First-principles data

With r2SCAN+rVV10, we obtain for cubic Li2O(111)/orthorhombic BiTaO4(010) a work of separation of 1.17 J m-2, a shortest film–substrate distance of 1.78 Å and an interfacial dipole energy of -1.09 eV. With r2SCAN+rVV10, we obtain for orthorhombic Pb3O4(100)/cubic Mg2Sn(110) a work of separation of 2.06 J m-2, a shortest film–substrate distance of 1.93 Å and an interfacial dipole energy of 0.70 eV. With r2SCAN+rVV10, we obtain for Ag(111) on BaO(001) (rock salt structure) (remark: this method failed a lab check: a work of adhesion's change between two substrates) a work of separation of 0.65 J m-2, a work of adhesion (capped at twice the metal surface energy) of 0.65 J m-2 and a Young–Dupré contact angle of 119 degrees. Calculations on K(110) on WC-ended W2C(110) (ζ-Fe2N structure) with r2SCAN+rVV10 yield a work of separation of 1.28 J m-2, a work of adhesion (capped at twice the metal surface energy) of 0.26 J m-2, a Young–Dupré contact angle of 0 degrees and an equilibrium interfacial distance d0 of 1.99 Å. With r2SCAN+rVV10, we obtain for I4/mmm Na3PaF8(001) on C2/c BiVO4(010) a work of separation of 0.364 J m-2, a shortest film–substrate distance of 2.39 Å and an interfacial dipole energy of -0.566 eV. Calculations on P4/nmm TaMoN(001) on Fm-3m Au(100) with r2SCAN+rVV10 yield a work of separation of 1.81 J m-2, a shortest film–substrate distance of 2.49 Å and a Φ(TaMoN) − Φ(Au) of -2.38 eV. Calculations on I4/mcm CuAl2(110) on Pa-3 PtP2(100) with r2SCAN+rVV10 (remark: this method failed a lab check: work of separation) yield a work of separation of 2.23 J m-2. With r2SCAN+rVV10, we obtain for rhombohedral Pt2Te3(0001)/rhombohedral Bi2Se3(0001) (remark: this method failed a lab check: work of separation) a work of separation of 0.390 J m-2.